| formula | space group | theory | longest Pt–neighbour distance in the first coordination sphere [Å] |
|---|---|---|---|
| C10H8Cl2F2N2Pt | P-1 | r2SCAN+D3(BJ) | 2.011 |